Q: What does SevenNet-l3i5+D3(BJ) (machine-learned potential) give for a sheet of Hf2ZrSe6 (space group P-31m) (2 layers)?
A: The cleaving energy is 0.4 J/m^2.

Q: What does PBE+D3(BJ) give for a 2D form of WSSe (space group P3m1, #156) (thickness of 3 layers)?
A: The cleaving energy is 0.6 J/m^2.